Simulation summary

DFT-r2SCAN gives CuNbOF4 (#5) a unit-cell volume of 194.0 Å³, a number of formula units Z of 2 and a volume per atom of 13.86 Å³.

DFT-r2SCAN gives ZrTiAg (#107) a unit-cell volume (6 atoms) of 114.9 Å³.

DFT-PBEsol predicts that Cd3Mg4S4Se3 (#160) has a unit-cell volume (hexagonal axes) of 1048 Å³, a number of atoms in the cell of 42 and a volume per atom of 24.96 Å³.

DFT-PBEsol predicts that V2NbMoSi4 (#25) has a unit-cell volume (8 atoms) of 111.7 Å³.

DFT-r2SCAN gives CaY2Cu2Au (#107) a unit-cell volume (Z = 4) of 529.0 Å³ and a volume per atom of 22.04 Å³.

DFT-r2SCAN gives KCd2Zn2P3 (R-3m) a unit-cell volume (hexagonal axes) of 538.8 Å³, a number of formula units Z of 3 and a volume per atom of 22.45 Å³.

DFT-PBE predicts that Pd2BC2 (I4/mmm) has a unit-cell volume (10 atoms) of 116.0 Å³.

DFT-r2SCAN gives Mg3As2 (#115) a unit-cell volume of 119.4 Å³ and a number of formula units Z of 1.

DFT-PBEsol predicts that BaCaFeN2 (#12) (remark: not the ground state) has a unit-cell volume of 370.9 Å³ and a number of atoms in the cell of 20.

DFT-PBEsol gives SrCaAu2Ga2 (#164) a unit-cell volume of 134.6 Å³ and a number of formula units Z of 1.

r2SCAN+D3(BJ) predicts that V2Pt3S3Se7 (P3m1) has a unit-cell volume (15 atoms) of 299.1 Å³.

DFT (LDA) predicts that CsPbI3 (#221) has a unit-cell volume of 230.4 Å³ and a number of atoms in the cell of 5.

SevenNet-0 (machine-learned potential) gives NiSn2 (#69) a unit-cell volume of 458.2 Å³ and a number of formula units Z of 8.

PET-OMat-S (machine-learned potential) predicts that ordered Mg0.25Zn0.75Te (#38) has a unit-cell volume (16 atoms) of 493.0 Å³.

DFT-PBE predicts that TiW2NiGe8 (#6) has a unit-cell volume of 195.6 Å³ and a number of formula units Z of 1.

DFT-r2SCAN predicts that ordered Zr0.5Ti1.5N (#38) has a unit-cell volume of 158.8 Å³ and a number of atoms in the cell of 12.

MACE-MPA-0 (machine-learned potential) predicts that TaNbP2 (#25) has a unit-cell volume of 61.99 Å³, a number of formula units Z of 1 and a volume per atom of 15.50 Å³.

r2SCAN+rVV10 predicts that Na2Ag2TiSe4 (#21) has a unit-cell volume (Z = 2) of 459.9 Å³.

r2SCAN+rVV10 gives Co5Ni (#65) a unit-cell volume (Z = 2) of 127.8 Å³.

r2SCAN+rVV10 predicts that Ti3Cu3Sb4 (#166) has a unit-cell volume (hexagonal axes, 60 atoms) of 1161 Å³ and a volume per atom of 19.35 Å³.

PW91 gives SiC (P3m1) a unit-cell volume of 106.5 Å³ and a number of atoms in the cell of 10.

DFT-PBE predicts that YNiSb (#216) has a unit-cell volume (12 atoms) of 257.6 Å³.

DFT-r2SCAN predicts that ZrBi3N (#10) has a unit-cell volume (60 atoms) of 1582 Å³.

vdW-DF3-opt2 gives LiCuInAlSe4 (I-4) a unit-cell volume of 379.4 Å³ and a number of atoms in the cell of 16.

DFT-HSE06 gives NiCr2SnO6 (#146) a unit-cell volume (hexagonal axes, Z = 3) of 309.4 Å³.

r2SCAN+SOC gives HfNb2WP4 (#25) a unit-cell volume of 128.0 Å³ and a number of atoms in the cell of 8.

DFT-r2SCAN gives FeCoPd4Be6 (#123) a unit-cell volume of 125.0 Å³ and a number of atoms in the cell of 12.

PET-OMat-S (machine-learned potential) gives Ca3MgTe4 (#215) a unit-cell volume of 337.2 Å³ and a number of atoms in the cell of 8.

PBE+D3(BJ) predicts that CuAu-ordered GaAlAs2 has a unit-cell volume of 91.98 Å³, a number of formula units Z of 1 and a volume per atom of 23.00 Å³.

r2SCAN+D3(BJ) gives BiSe2 (#12) a unit-cell volume (Z = 8) of 667.8 Å³.

PET-OMat-S (machine-learned potential) gives LaInGe (#187) a unit-cell volume (3 atoms) of 80.14 Å³ and a volume per atom of 26.71 Å³.

MACE-MPA-0 (machine-learned potential) predicts that Au2HgSiTe4 (I-42m) has a unit-cell volume (16 atoms) of 512.9 Å³.